Calculated properties

Within r²SCAN+U, Tl2NiMnO6 (Ibca) is found to have an electron effective mass for density of states calculations of 1.40 m_0, a density of states effective mass of holes m_dh of 2.25 m_0, a minimum CB to CB+1 separation ΔE_min around the CBM of 0.00 eV, a smallest principal value of the conduction-band effective mass tensor of 0.71 m_0, an electron effective mass in the heaviest direction of 2.02 m_0 and a splitting between the spin-up and spin-down conduction band minima of 0.00 eV. Within r²SCAN+rVV10, without spin-orbit coupling, at 300 K, hexagonal radium indium phosphide RaIn2P2 (P63/mmc) is found to have an electron effective mass for density of states calculations of 0.08 m_0 and a density of states effective mass of holes m_dh of 0.20 m_0. monoclinic sodium bismuth selenide NaBiSe2 (C2/c) was studied in r²SCAN+rVV10, without spin-orbit coupling, at 300 K, where its electron effective mass for density of states calculations equals 1.30 m_0 and its density of states effective mass of holes m_dh equals 0.61 m_0.